Calculated properties

MgCd2ZnTe4 (I-4); PBE+D3(BJ); cell volume V: 526.6 Å³; number of formula units Z: 2; volume per atom: 32.91 Å³